Task: estimate the PBEsol+DMFT result for MnNi2 (C2/m) (under uniaxial strain of +0.75% in the [010] direction).
Answer: largest paramagnetic-state d-shell local moment at long times 3.299 μB and largest unscreened (instantaneous) d-shell local moment 3.516 μB

Q: What does PBEsol+DMFT give for CrCu3 (I4/mmm) (on the lattice of CrAu3)?
A: The largest paramagnetic-state d-shell local moment at long times is 4.545 μB and the largest unscreened (instantaneous) d-shell local moment is 4.599 μB.

Q: What does PBEsol+DMFT give for Pt7Ni (Fm-3m) (-1% biaxial strain in the (001) plane)?
A: The largest paramagnetic-state d-shell local moment at long times is 0.790 μB and the largest unscreened (instantaneous) d-shell local moment is 1.054 μB.

Task: estimate the PBEsol+DMFT result for MgZnCo4S8 (F-43m) (-3% biaxial strain in the (111) plane).
Answer: largest paramagnetic-state d-shell local moment at long times 0.000 μB and largest unscreened (instantaneous) d-shell local moment 1.263 μB

Task: estimate the PBEsol+DMFT result for LiNbSeO6 (R3).
Answer: largest paramagnetic-state d-shell local moment at long times 0.000 μB and largest unscreened (instantaneous) d-shell local moment 1.415 μB

Q: What does PBEsol+DMFT give for CoRuPd2Si2 (P-4m2)?
A: The largest paramagnetic-state d-shell local moment at long times is 0.774 μB, the largest unscreened (instantaneous) d-shell local moment is 1.552 μB and the mass enhancement m*/m is 1.702.

Task: estimate the PBEsol+DMFT result for Nb2Fe2In (P4/mbm).
Answer: largest paramagnetic-state d-shell local moment at long times 0.368 μB, largest unscreened (instantaneous) d-shell local moment 1.799 μB and mass enhancement m*/m 1.414

Q: What does PBEsol+DMFT give for La8Rh5Co (I-4)?
A: The largest paramagnetic-state d-shell local moment at long times is 0.186 μB and the largest unscreened (instantaneous) d-shell local moment is 1.419 μB.

Task: estimate the PBEsol+DMFT result for Pd2Co3In3 (P-62m).
Answer: largest paramagnetic-state d-shell local moment at long times 1.345 μB, largest unscreened (instantaneous) d-shell local moment 1.752 μB and mass enhancement m*/m 4.792

Q: What does PBEsol+DMFT give for FeGe2 (Fmmm)?
A: The largest paramagnetic-state d-shell local moment at long times is 0.808 μB, the largest unscreened (instantaneous) d-shell local moment is 1.829 μB and the mass enhancement m*/m is 2.299.

Q: What does PBEsol+DMFT give for SnTiSe2Te2 (P3m1) (at 1.5 GPa)?
A: The largest paramagnetic-state d-shell local moment at long times is 0.086 μB, the largest unscreened (instantaneous) d-shell local moment is 1.496 μB and the mass enhancement m*/m is 1.065.

Q: What does PBEsol+DMFT give for TaW2Mo(110) surface (P4mm) (4.5 Å thin film)?
A: The largest paramagnetic-state d-shell local moment at long times is 0.166 μB, the largest unscreened (instantaneous) d-shell local moment is 1.773 μB and the mass enhancement m*/m is 1.046.

Q: What does PBEsol+DMFT give for BaCaMnTe3 (Cmcm) (remark: not the ground state)?
A: The largest paramagnetic-state d-shell local moment at long times is 4.783 μB and the largest unscreened (instantaneous) d-shell local moment is 4.806 μB.

Q: What does PBEsol+DMFT give for TiNbCu4Al2 (P4/mmm) ((001) in-plane biaxial strain of +1%)?
A: The largest paramagnetic-state d-shell local moment at long times is 0.479 μB, the largest unscreened (instantaneous) d-shell local moment is 1.768 μB and the mass enhancement m*/m is 1.313.

Task: estimate the PBEsol+DMFT result for Mn4PtPd2Ni3 (P4mm).
Answer: largest paramagnetic-state d-shell local moment at long times 3.771 μB and largest unscreened (instantaneous) d-shell local moment 3.884 μB

Q: What does PBEsol+DMFT give for TiNbGe2Si2 (F222)?
A: The largest paramagnetic-state d-shell local moment at long times is 0.083 μB, the largest unscreened (instantaneous) d-shell local moment is 1.717 μB and the mass enhancement m*/m is 1.083.